Simulation summary

When S4 Sc3 Y2 (space group P$\bar{3}$m1) is calculated with r²SCAN, the Y 4d projected DOS at the Fermi level (states/eV per Y atom) is 0.49, the Sc 3d projected DOS at the Fermi level (states/eV per Sc atom) is 1.32 and the S 3p projected DOS at the Fermi level (states/eV per S atom) is 0.080.
We ran r²SCAN on GaRhS3 (space group Pnma) (at 300 K) and found that its upper cut-off frequency enclosing 50% of the integrated spectral thermal conductivity κ(ω) is 60 1/cm and its upper cut-off frequency enclosing 90% of the integrated spectral thermal conductivity κ(ω) is 128 1/cm.
We ran r²SCAN on Al3 Rh2 Sr1 (space group Cmcm) and found that its lightness in the CIE L*a*b* color space is 78, its a* is 1, its CIELAB b* (+ yellow, − blue) is 11 and its CIELAB chroma is 11.
When Mg3CdO4 (space group Pmmm) is calculated with r²SCAN, the highest lattice vibrational frequency is 667 1/cm, the highest LO phonon frequency at Γ is 667 1/cm, the average phonon wavenumber is 335 1/cm, the Debye temperature from the mean phonon frequency is 643 K, the maximum phonon gap is 0 1/cm and the energy of zero-point lattice vibrations is 62.4 meV per atom.
We ran r²SCAN on WFe3Pt12 (space group P4/mmm) and found that its distance between the nearest iron and platinum atoms is 2.68 Å, its closest Pt–Pt contact distance is 2.75 Å and its distance between the nearest tungsten and platinum atoms is 2.75 Å.
We ran r²SCAN on the Ta$_{3}$Mo/a-HfSiO$_{4}$ interface (remark: a learned potential made the glass) and found that its work function of the metal surface exposed by separating the interface is 3.912 eV and its work of separation with slabs frozen at the interface geometry is 2.152 J/m2.
When Au2 Mo1 Pd9 (space group P4/mmm) is calculated with r²SCAN, the calculated E$_{gap}$ with SO coupling is 0.00 eV.
When double perovskite Ca$_{2}$CoTeO$_{6}$ is calculated with HSE, the electronic contribution to the dielectric constant is 3.73, the optical index n is 1.93, the linear birefringence is 0.013, the reflectance in the transparent region below the gap is 0.101 and the optical polarizability is 13.4 Å³ per formula unit.
When MgZn3Se4 (space group I-42m) is calculated with r²SCAN+rVV10, the heat of formation is -1.0 eV/atom.
When I7 Rh3 Se1 (space group P3m1) is calculated with r²SCAN+rVV10, the E above hull is 36 meV per atom, the cohesive energy is 3.10 eV/atom, the density is 6.50 g cm⁻³ and the ΔE$_{f}$ with SOC is -0.333 eV/atom.
We ran r²SCAN with HSE06 band edges on the InAlP$_{2}$(110)–BeAu interface (remark: this method failed its lab check) and found that its n-type SBH is 1.25 eV and its p-type SBH is 0.98 eV.
We ran r²SCAN on Sc2MgN (space group P63/mmc) and found that its cell volume per atom is 18 Å³/atom.
When Al1 In3 Sc4 (space group P4/mmm) is calculated with r²SCAN, the lightness in the CIE L*a*b* color space is 75, the a* is 0.00, the CIELAB b* (+ yellow, − blue) is -1 and the CIELAB chroma is 1.
When As2 Si1 V4 (space group I4/mcm) is calculated with r²SCAN, the density of states at the Fermi level is 0.60 per eV per atom.
We ran r²SCAN with HSE06 band edges on Ni on Ba's site in BaAu2O4 (space group I41/a) (in equilibrium with the phases into which the crystal would decompose) (remark: further charges may be stable) and found that its E$_{form}$ (E$_{F}$ at midgap) is 4.08 eV.
When valence-band holes in Li2 O7 W2 (space group P$\bar{1}$) is calculated with HSE06+SOC (remark: The holes are so heavy that they may hop rather than move in bands, which the calculation assumes), the thermopower at 900 K for a doping level of 1e+18 cm⁻³ is 837 μV K⁻¹, the thermopower at 900 K for a doping level of 1e+19 cm⁻³ is 639 μV K⁻¹, the thermopower at 900 K for a doping level of 1e+20 cm⁻³ is 440 μV K⁻¹ and the thermopower at 900 K for a doping level of 1e+21 cm⁻³ is 242 μV K⁻¹.
We ran r²SCAN on the F$_{O}$-N$_{O}$ associate in monoclinic HfO$_{2}$ (remark: F_O–N_O(+6) may not be converged) and found that its (+5/+6) charge transition level above the VBM is -0.36 eV.
We ran MACE-MPA-0 (machine-learned potential) on Ca1 Co1 Ga6 (space group P4/mmm) and found that its heat of formation is -0.3 eV/atom.
When B-Ta$_{2}$O$_{5}$ (space group C2/c) (ε$_{biax}$ = -1.5% in the (001) plane) is calculated with r²SCAN, the strain energy E$_{s}$ is 5.052 meV per atom and the mean in-plane normal stress in the tension-positive convention is -4.573 GPa.
We ran r²SCAN+rVV10 with HSE06 band edges on cubic PrH$_{2}$(111) on a cubic GaP(111)B substrate (remark: this method failed a lab check: a barrier's change between two metals on one substrate; 4f levels left out) and found that its n-type SBH is 1.24 eV and its p-type SBH is 0.973 eV.
When Al2 Ni1 Ti1 (space group P3m1) is calculated with SevenNet-l3i5 (machine-learned potential), the cell volume per atom is 15 Å³/atom.
We ran r²SCAN on Ti3Co4Cu (space group R-3m) and found that its cell volume per atom is 12 Å³/atom.
We ran GGA-PBEsol on K2Li4BiAs (space group Pmm2) and found that its heat of formation is -0.5 eV/atom.
When Mn2 Ta3 V1 (space group P4/mmm) is calculated with r²SCAN, the plasma frequency ω$_{p}$ is 4.62 eV, the square root of the mean-square Fermi velocity is 4.82 ×10⁵ m/s, the product of electrical resistivity ρ and carrier mean free path λ is 11.6 ×10⁻¹⁶ Ω m², the min. plasma freq. is 3.58 eV, the largest principal value of ω$_{p}$ is 5.06 eV and the product of resistivity and electron mean free path along the most favourable axis is 9.85 ×10⁻¹⁶ Ω m².
We ran r²SCAN on Au7 Sn3 (space group C2/m) and found that its density of states at the Fermi level is 0.35 per eV per atom.
We ran r²SCAN on Ba2 Cu1 O8 P2 (space group C2/m) and found that its K/μ is 2.51, its longitudinal speed of sound is 4.96 km s⁻¹, its shear sound velocity is 2.53 km s⁻¹, its average acoustic velocity is 2.83 km s⁻¹, its θ$_{Debye}$ is 335 K and its κ$_{min}$ is 0.88 W/m-K.
We ran r²SCAN on Tb5Si3B (space group P63/mcm) and found that its bulk resistivity times mean free path along the axis where the product is largest is 47.4 ×10⁻¹⁶ Ω m².
We ran DSH on Br1 F1 O1 Sn2 (space group Cmme) (remark: doubtful: the cell's symmetry or starting geometry may have kept it from a lower structure) and found that its calculated energy gap is 2.9 eV.
When a disordered solid solution of LaNi$_{x}$Fe$_{1-x}$O$_{3}$ (x = 0.25) (space group R$\bar{3}$c) is calculated with r²SCAN+U (remark: One of its two starts of the spins gave no result, and may have been far lower, so its energies are only upper limits), the mean nearest-neighbour Ni–O distance is 2.02 Å and the mean nearest-neighbour Fe–O distance is 2.00 Å.
We ran r²SCAN on Zr3P (space group Pnma) and found that its intensity reflection coefficient at 450 nm is 51 %, its intensity reflection coefficient at 550 nm is 54 %, its intensity reflection coefficient at 633 nm is 55 % and its intensity reflection coefficient at 650 nm is 55 %.
We ran r²SCAN on Ga3 La4 (space group R$\bar{3}$m) and found that its cell volume per atom is 30 Å³/atom.
We ran r²SCAN on Ir7 Ta1 (space group Fm$\bar{3}$m) and found that its heat of formation is -0.3 eV/atom.